LaAuSi (lanthanum gold silicide) in No. 186
functional: MACE-MPA-0 (machine-learned potential)
remark: doubtful
lowest optical phonon at the zone centre (negative if imaginary): 34.60 cm⁻¹

GeSi3C in No. 166
functional: PET-OMat-S (machine-learned potential)
lowest optical phonon at the zone centre (negative if imaginary): 73.13 cm⁻¹